tetragonal YCu6Ge2 (P4/mmm) was studied in r²SCAN, where its Ge 4p electron count per atom (filled states) equals 3.3 and its EF-referenced center of mass of the occupied Ge 4p partial DOS equals -3.77 eV.